Simulation summary

crystal; space group; method; E_hull [meV/atom]; energy of cohesion [eV per atom]; DOS at the Fermi level [per eV per atom]; bare Sommerfeld coefficient [mJ/(mol K²)]; crystal density [g/cc]
MnPdGa2; P4/mmm; r²SCAN; 64; 3.63; 0.31; 2.88; 8.71